Simulation summary

When Ge2 Zr1 (P21/m) is calculated with PBEsol, the unit cell volume (Z = 2) is 106.6 Å³. When Cu1 F4 In1 (Cmmm) is calculated with SevenNet-l3i5 (machine-learned potential), the unit cell volume is 175.8 Å³ and the number of formula units Z is 2. When Ge1 O3 Ru1 (R-3) is calculated with r²SCAN, the unit cell volume (hexagonal axes) is 308.1 Å³, the number of atoms in the cell is 30 and the volume per atom is 10.27 Å³. When Au5 Pb1 (P6/mmm) is calculated with PBEsol, the unit cell volume is 122.3 Å³ and the number of formula units Z is 1. When Ag3 Cr1 Te4 (P-43m) is calculated with LDA, the unit cell volume (Z = 1) is 247.1 Å³. When IrCu3 (P-6m2) is calculated with HSE06, the unit cell volume is 50.98 Å³, the number of formula units Z is 1 and the volume per atom is 12.75 Å³. We ran MACE-MPA-0 (machine-learned potential) on Ga1 In1 Mg2 (F222) and found that its unit cell volume (16 atoms) is 351.5 Å³. When Ge5 Pb2 Si1 (Cm) is calculated with PBEsol, the unit cell volume is 423.6 Å³ and the number of formula units Z is 2. We ran r²SCAN on A15 Zr3Au and found that its unit cell volume (Z = 2) is 167.3 Å³. We ran r²SCAN on Se1 Te1 Zn2 (R3m) and found that its unit cell volume (hexagonal axes) is 304.6 Å³ and its number of formula units Z is 3. When Bi1 P1 Pt3 (P4mm) is calculated with PBEsol, the unit cell volume (Z = 1) is 90.05 Å³. When 9R diamond (C) (R-3m) is calculated with r²SCAN, the unit cell volume (hexagonal axes, 18 atoms) is 101.7 Å³. When Al1 In2 P3 (P3m1) is calculated with PBE+D4, the unit cell volume is 142.0 Å³ and the number of formula units Z is 1. When CaFe2O4-type CaCo2O4 is calculated with PET-OMat-S (machine-learned potential), the unit cell volume is 268.8 Å³ and the number of atoms in the cell is 28. When K1 Sb1 Se6 Sn2 (P-31m) is calculated with r²SCAN, the unit cell volume is 323.8 Å³, the number of formula units Z is 1 and the volume per atom is 32.38 Å³. We ran PBE on Mn16 Rh7 V6 (Fm-3m) and found that its unit cell volume is 1723 Å³, its number of formula units Z is 4 and its volume per atom is 14.85 Å³. We ran r²SCAN on Sr2Pb4Sb3As (Cm) and found that its unit cell volume is 686.5 Å³, its number of formula units Z is 2 and its volume per atom is 34.32 Å³. We ran PBEsol on D022 VAl3 (I4/mmm) and found that its unit cell volume (8 atoms) is 115.4 Å³. We ran r²SCAN on RhSbAs (P21/c) and found that its unit cell volume is 236.8 Å³, its number of atoms in the cell is 12 and its volume per atom is 19.73 Å³. We ran GFN1-xTB (tight binding) on Al2 As2 In1 P1 (P3m1) and found that its unit cell volume (6 atoms) is 138.8 Å³. When WMoO6 (Cmmm) is calculated with MACE-MPA-0 (machine-learned potential), the unit cell volume is 749.3 Å³, the number of formula units Z is 6 and the volume per atom is 15.61 Å³. When Cd2 Hg1 S1 Te2 (P3m1) is calculated with PET-OMat-S (machine-learned potential), the unit cell volume (6 atoms) is 197.9 Å³. We ran PBEsol on Ba1 Hf2 O6 Sr1 (Amm2) and found that its unit cell volume (20 atoms) is 279.9 Å³. When K1 O3 Ru1 (R-3c) is calculated with r2SCAN+rVV10, the unit cell volume (hexagonal axes, Z = 12) is 859.8 Å³.